| Crystal | Space group | Theory | Result |
|---|---|---|---|
| SrPtAgAl5 | Imm2 | r2SCAN | cell volume 308.8 Å³; number of atoms in the cell 16 |
| Cd2HgS2Te | P3m1 | PBEsol+D3 | cell volume 164.9 Å³; number of formula units Z 1 |
| In2Ga5As7 | R3m | r2SCAN | cell volume (hexagonal axes, Z = 3) 1023 Å³ |
| MgRuPtIn | P4/mmm | r2SCAN | cell volume 259.1 Å³; number of atoms in the cell 16; volume per atom 16.19 Å³ |
| Ba2BiScO6 | Fm-3m | r2SCAN | cell volume (Z = 4) 589.2 Å³; volume per atom 14.73 Å³ |
| In3Ga4AlSe12S8 | P1 | r2SCAN+rVV10 | cell volume 689.4 Å³; number of formula units Z 1; volume per atom 24.62 Å³ |
| KAgIn2S4 | Pma2 | r2SCAN+rVV10 | cell volume 448.3 Å³; number of atoms in the cell 16; volume per atom 28.02 Å³ |
| disodium sulfate (Na2SO4) | Fddd | r2SCAN+rVV10 | cell volume (Z = 16) 1351 Å³ |
| Ba2SeTe | R-3m | SevenNet-l3i5 (machine-learned potential) | cell volume (hexagonal axes, 12 atoms) 484.8 Å³ |
| CoSb6Te2 | P-62m | LDA | cell volume (Z = 1) 226.8 Å³; volume per atom 25.20 Å³ |
| KY(CO3)2 | C2/c | r2SCAN | cell volume (Z = 4) 520.0 Å³ |
| Ti3Co3Ge2Si | P-6 | optB88-vdW | cell volume (9 atoms) 122.4 Å³ |